Calculated properties

| crystal | symmetry | functional | result |
|---|---|---|---|
| monoclinic YbP$_5$ | P2$_1$/m | r2SCAN meta-GGA | E_above_hull 13 meV/atom; E$_{coh}$ 3.69 eV per atom; total density of states (TDOS) at E$_F$ 0.72 per eV per atom; bare Sommerfeld coefficient 10.14 mJ/(mol K²); volumetric mass density 4.51 g/cm^3; E$_{form}$ (SOC) -0.540 eV per atom |
| BaZrAs2 | R-3m | r2SCAN+rVV10 | E_above_hull 0.0 meV/atom; E$_{coh}$ 4.93 eV per atom; total density of states (TDOS) at E$_F$ 0.13 per eV per atom; bare Sommerfeld coefficient 1.24 mJ/(mol K²); volumetric mass density 5.89 g/cm^3 |
| Mg2MnPd8 | C2/m | r2SCAN meta-GGA | E_above_hull 22 meV/atom; E$_{coh}$ 4.03 eV per atom; total density of states (TDOS) at E$_F$ 0.45 per eV per atom; bare Sommerfeld coefficient 11.8 mJ/(mol K²); volumetric mass density 9.51 g/cm^3 |
| WC-type ZrTe | - | r2SCAN meta-GGA | E_above_hull 0.0 meV/atom; E$_{coh}$ 5.02 eV per atom; total density of states (TDOS) at E$_F$ 0.12 per eV per atom; bare Sommerfeld coefficient 0.58 mJ/(mol K²); volumetric mass density 7.49 g/cm^3; E$_{form}$ (SOC) -1.031 eV per atom |
| tetragonal La$_2$PtIn$_8$ | P4/mmm | r2SCAN meta-GGA | E_above_hull 1 meV/atom; E$_{coh}$ 3.58 eV per atom; total density of states (TDOS) at E$_F$ 0.37 per eV per atom; bare Sommerfeld coefficient 9.7 mJ/(mol K²); volumetric mass density 8.24 g/cm^3; E$_{form}$ (SOC) -0.605 eV per atom |
| orthorhombic CaAu$_2$Zn$_5$ | Immm | r2SCAN meta-GGA | E_above_hull 56 meV/atom; E$_{coh}$ 2.37 eV per atom; total density of states (TDOS) at E$_F$ 0.36 per eV per atom; bare Sommerfeld coefficient 6.80 mJ/(mol K²); volumetric mass density 8.75 g/cm^3; E$_{form}$ (SOC) -0.348 eV per atom |
| tetragonal Hf$_2$MoFe$_5$B$_2$ | P4/mbm | r2SCAN meta-GGA | E_above_hull 186 meV/atom; E$_{coh}$ 5.62 eV per atom; total density of states (TDOS) at E$_F$ 0.30 per eV per atom; bare Sommerfeld coefficient 7.0 mJ/(mol K²); volumetric mass density 10.82 g/cm^3; E$_{form}$ (SOC) -0.222 eV per atom |
| rhombohedral CaMgAg$_4$Zn$_2$ | R-3m | r2SCAN meta-GGA | E_above_hull 82 meV/atom; E$_{coh}$ 2.41 eV per atom; total density of states (TDOS) at E$_F$ 0.30 per eV per atom; bare Sommerfeld coefficient 5.68 mJ/(mol K²); volumetric mass density 6.97 g/cm^3 |
| monoclinic Zr$_2$Ag | C2/m | r2SCAN meta-GGA | E_above_hull 81 meV/atom; E$_{coh}$ 4.77 eV per atom; total density of states (TDOS) at E$_F$ 0.80 per eV per atom; bare Sommerfeld coefficient 5.64 mJ/(mol K²); volumetric mass density 7.57 g/cm^3 |
| tetragonal AgAu$_{14}$Al | P4/mmm | r2SCAN meta-GGA | E_above_hull 16 meV/atom; E$_{coh}$ 3.46 eV per atom; total density of states (TDOS) at E$_F$ 0.32 per eV per atom; bare Sommerfeld coefficient 12.0 mJ/(mol K²); volumetric mass density 17.33 g/cm^3; E$_{form}$ (SOC) -0.068 eV per atom |
| Ta3Nb6Pt | P21/m | r2SCAN meta-GGA | E_above_hull 33 meV/atom; E$_{coh}$ 6.99 eV per atom; total density of states (TDOS) at E$_F$ 0.86 per eV per atom; bare Sommerfeld coefficient 20.2 mJ/(mol K²); volumetric mass density 12.16 g/cm^3; E$_{form}$ (SOC) -0.176 eV per atom |
| monoclinic YPt$_2$B$_2$ | C2/c | r2SCAN meta-GGA | E_above_hull 68 meV/atom; E$_{coh}$ 6.40 eV per atom; total density of states (TDOS) at E$_F$ 0.40 per eV per atom; bare Sommerfeld coefficient 4.65 mJ/(mol K²); volumetric mass density 11.49 g/cm^3; E$_{form}$ (SOC) -0.819 eV per atom |